| compound | space group | functional | entropy of lattice vibrations at 50 K [J/(mol K)] | entropy of lattice vibrations at 100 K [J/(mol K)] | entropy of lattice vibrations at 200 K [J/(mol K)] | entropy of lattice vibrations at 298 K [J/(mol K)] | entropy of lattice vibrations at 600 K [J/(mol K)] | entropy of lattice vibrations at 1000 K [J/(mol K)] | experiment |
|---|---|---|---|---|---|---|---|---|---|
| Hf4CoP | P4/mcc | r²SCAN | 25.8 | 81.6 | 166.2 | 221.4 | 323.4 | 399.6 | - |
| BaZn2Sn2O7 | I4/mmm | r²SCAN | 20 | 76 | 187 | 277 | 463 | 611 | - |
| BaSrMnS3 | Pnma | r²SCAN+rVV10 | 22.8 | 70.2 | 150.0 | 204.0 | 305.4 | 381.0 | - |
| U(PO4)Cl | Cmcm | r²SCAN+U | 14.7 | 46.9 | 105.7 | 151.9 | 251.3 | 333.9 | - |
| L12 Ni3Ge | Pm-3m | r²SCAN | 6.0 | 30.8 | 80.4 | 115.6 | 182.8 | 232.8 | - |
| Co4SnS8 | F-43m | r²SCAN | 17 | 69 | 196 | 302 | 511 | 672 | - |
| MgCoGe | P4/nmm | r²SCAN | 4.5 | 21.0 | 56.7 | 82.8 | 132.6 | 170.4 | - |
| SrLaCuTe2Se | Cmcm | r²SCAN+rVV10 | 44.4 | 114.6 | 207.6 | 265.2 | 368.4 | 444.6 | - |
| Sr3BCNCl2 | Pnma | r²SCAN | 24.8 | 78.4 | 168.8 | 232.0 | 356.0 | 452.8 | - |
| Sr3Al2WO9 | P-3m1 | r²SCAN | 15 | 66 | 183 | 285 | 508 | 690 | - |
| Zn4(P2S6)3 | C2/m | r²SCAN+rVV10 | 92 | 252 | 538 | 756 | 1198 | 1546 | - |
| TaO2 | I41/a | r²SCAN | 4.2 | 15.3 | 39.6 | 60.3 | 105.3 | 141.6 | - |
| M'-fergusonite EuTaO4 | - | r²SCAN | 8.4 | 31.8 | 81.6 | 123.0 | 213.0 | 286.2 | - |
| Ca3Al2(SeO3)6 | R-3c | r²SCAN | 35 | 139 | 362 | 554 | 977 | 1328 | - |
| Na2ZnGeO4 | Pc | r²SCAN | 12.8 | 46.4 | 116.0 | 173.6 | 294.4 | 392.0 | - |
| Li2Ag3PuO6 | C2/m | r²SCAN | 36 | 97 | 209 | 299 | 486 | 634 | - |
| C15 ZrZn2 | Fd-3m | r²SCAN | 7.8 | 33.3 | 75.3 | 103.2 | 154.2 | 192.0 | - |
| Sr2RhF7 | P21/c | r²SCAN | 24 | 79 | 183 | 263 | 423 | 547 | - |
| CaSn5Te6 | C2/m | r²SCAN+rVV10 | 130 | 289 | 481 | 599 | 805 | 959 | - |
| CsHf2(PO4)3 | R-3c | r²SCAN | 36 | 104 | 236 | 344 | 587 | 796 | - |
| Tl3PO4 | P63 | r²SCAN | 65.6 | 128.8 | 212.8 | 271.2 | 390.4 | 486.4 | standard entropy 270.5 J/(mol K) (298 K) |
| Ba(N3)2 | P21/m | r²SCAN | 18.9 | 58.8 | 122.5 | 167.3 | 259.7 | 336.7 | - |
| C2H12F6N2Si | Pnnm | r²SCAN+rVV10 | 39 | 101 | 214 | 304 | 518 | 722 | - |
| Sr4MnF10 | I4/m | r²SCAN+U | 30 | 116 | 286 | 416 | 663 | 850 | - |
| CaLa2S2F4 | I4/mmm | r²SCAN | 15.3 | 65.7 | 170.1 | 247.5 | 396.9 | 509.4 | - |
| MnPS4 | C2/m | r²SCAN+rVV10 | 6.0 | 27.0 | 84.6 | 132.6 | 229.2 | 303.6 | - |
| TiBr2 | P-3m1 | r²SCAN+U+rVV10 | 16.2 | 45.0 | 87.6 | 115.5 | 166.5 | 204.6 | standard entropy 120 J/(mol K) (298 K) |
| EuB4O7 | Pmn21 | r²SCAN | 8 | 28 | 76 | 126 | 266 | 398 | - |
| hexagonal RbZnF3 | P63/mmc | r²SCAN | 14.0 | 47.5 | 107.0 | 150.0 | 232.5 | 295.0 | - |
| SrCaVF6 | P-31c | r²SCAN+U | 22.5 | 71.1 | 166.5 | 239.4 | 385.2 | 497.7 | - |
| MnTiO4 | P21/c | r²SCAN+U | 2.4 | 13.8 | 51.0 | 88.8 | 175.2 | 247.8 | - |
| Cs4CaNi3F12 | R-3m | r²SCAN+U | 72 | 204 | 436 | 606 | 934 | 1186 | - |